First-principles data

Yb6LuScO2 in Fm-3m by MACE-MPA-0 (machine-learned potential) → lowest optical phonon frequency at Γ (imaginary shown as negative) -28.37 cm⁻¹
LiNbO3-type ZnSnO3 in R3c, +1.5% uniaxial strain along [0001] by HSE → calculated E_g 3.1 eV; vs measured: unstrained ZnSnO3 (R3c): band gap = 3.4 eV
orthorhombic Al2SnO5 in Cmcm, orthorhombic by r²SCAN → net magnetization 0.0 μ_B/atom
tetragonal Ta4Rh5 in I4/mmm, tetragonal by r²SCAN → density of states at the Fermi level 0.79 per eV per atom
monoclinic K2IrH7 in C2/c, monoclinic by HSE → calculated minimum direct band gap 5.26 eV, calculated E_gap with SO coupling 5.08 eV, calculated SOC-corrected minimum direct gap 5.08 eV
tetragonal Pt12ZnSb3 in P4/mmm, tetragonal by r²SCAN → density of states at the Fermi level 0.41 per eV per atom
orthorhombic SnGeSe2 in Pmn21, orthorhombic by r2SCAN+rVV10 shifted to the HSE06 gap → long-wavelength refractive index 3.73, high-frequency dielectric constant 13.9, real part of the complex refractive index at 589 nm 5.15, long-wavelength birefringence 0.147, optical anisotropy Δn (589 nm) 0.572, lowest photon energy with direct absorption coefficient α_dir ≥ 1 μm⁻¹ 1.47 eV
trigonal Li2Mn3GeO6 in P-31m, trigonal by r2SCAN+U → stabilisation energy of the lowest-energy order found (collinear or non-collinear) with respect to the candidate's own magnetic order 30.1 meV per magnetic atom, frozen-geometry noncollinear (NCL) energy gain 36.0 meV per magnetic atom, angle between the nearest non-collinear spins 120 degrees, noncollinear stabilization energy relative to the most stable collinear configuration 30.1 meV per magnetic atom, energy lowering from the most stable planar or collinear to a non-coplanar spin structure 0.0 meV per magnetic atom, stabilisation of the most favourable collinear or non-collinear magnetic structure with respect to FM 279 meV per magnetic atom
monoclinic Cd3MgZn2Se5Te in Cm, monoclinic, shear strain of +2.25% between the [100] and [010] directions by r²SCAN → average electron effective mass 0.12 m_e
tetragonal spinel zinc germanate, absolute temperature 300 K by r²SCAN → 3rd-order/2nd-order force ratio in percent for thermal displacements with classical statistics 14, four-phonon percentage of the total scattering rate of heat-carrying phonons 5, percentage of κ_lat carried by phonon coherences 5
ZrPdAuIn in F-43m, +2% biaxial strain in the (111) plane by rev-vdW-DF2 → calculated E_g 0.0 eV
rhombohedral Nb2Mn3Si in R-3m, rhombohedral by r2SCAN+rVV10 → ΔE_f -0.3 eV/atom
hexagonal Sc6Sb2P in P-62m, hexagonal by r²SCAN → bare Drude plasma energy 1.87 eV, unscreened plasma energy (minimum over polarisation directions) 1.43 eV, lowest plasmon excitation energy 15.85 eV, plasmonic figure of merit −ε′/ε″ at 633 nm 0.00, total solar absorptance of an opaque surface 53 %, luminous transmittance T_lum for a 10 nm thin film 40 %
tetragonal Ba2NdCu3O6 in P4/mmm, tetragonal, neutral barium vacancy (VBa), Ba-rich growth conditions by r²SCAN → energy of formation with atoms fixed at their unrelaxed positions 7.89 eV, change in total magnetic moment excluding 4f moments 0.0 μ_B
trigonal Fe2Ga in P-3m1, trigonal by GGA-PBEsol → DOS near E_F (about ±0.4 eV) 0.566 states/eV per atom, spin polarisation of the electronic states near the Fermi level -23.00 %, maximum site-projected spin moment 2.207 μ_B, MAE per atom (> 0 for easy axis) -0.051 meV atom⁻¹, MAE per unit volume (positive for easy-axis anisotropy) -0.684 MJ/m³, orbital magnetic moment of the most magnetic element 0.047 μ_B
monoclinic YOF (yttrium oxyfluoride) in P21/c, monoclinic, oxygen-site nitrogen (NO) by r2SCAN with HSE06 band edges → PL FWHM (300 K, electron capture, initial charge 0) 0.70 eV
orthorhombic Gd4Au2O9 in Pbcn, orthorhombic by r2SCAN shifted to the HSE06 gap → lowest photon energy with direct absorption coefficient α_dir ≥ 1 μm⁻¹ 4.02 eV, calculated absorption onset energy minus bandgap 0.26 eV, lowest photon energy with direct absorption coefficient α_dir ≥ 10 μm⁻¹ 4.28 eV, α_dir(589 nm) 0.00 per μm, photovoltaic efficiency limit of a 0.5 μm film from direct optical transitions 0.1 %
monoclinic Cu2Zn2Ga in C2/m, monoclinic by r²SCAN → imaginary dielectric function ε_2 (interband only) at 0.5 eV 59, imaginary dielectric function ε_2 (interband only) at 0.75 eV 33, imaginary dielectric function ε_2 (interband only) at 1 eV 28, imaginary dielectric function ε_2 (interband only) at 1.25 eV 26, imaginary dielectric function ε_2 (interband only) at 1.5 eV 26, imaginary dielectric function ε_2 (interband only) at 2 eV 20
tetragonal Ca4AgO5 in I4/m, tetragonal by r²SCAN (remark: elastically unstable) → D_calc 4.28 g/cm³
BaMgSiO4 in P63 by r²SCAN → bulk elastic modulus 78 GPa
rhombohedral CuSnAsSb in R3m, rhombohedral by HSE → DOS near E_F (about ±0.2 eV) 0.376 states/eV per atom, mean Fermi speed 6.257 10⁵ m/s
tetragonal SrFeO4 (strontium ferrate(VI)) in I41/a, tetragonal by r2SCAN+U → net magnetization 0.0 μ_B/atom
cubic boron arsenide in F-43m, cubic, silicon-vacancy pair (SiAs–VAs) by HSE (remark: Si_As–v_As(0) can rearrange into a lower defect; v_As(+1) can rearrange into a lower defect) → binding energy of the complex (energy released on pairing) for Fermi energy at the valence band edge 0.47 eV
tetragonal HfGeTe in P4/nmm, tetragonal by r2SCAN+rVV10 → modulus of rigidity 42 GPa, tensile modulus 98 GPa